tetragonal AgTcO4(001) on rhombohedral Sb2Te3(0001); r2SCAN+rVV10; ideal work of separation (W_sep): 0.333 J/m^2; shortest nearest-neighbor distance across the interface: 3.06 Å; interface dipole potential: 0.893 eV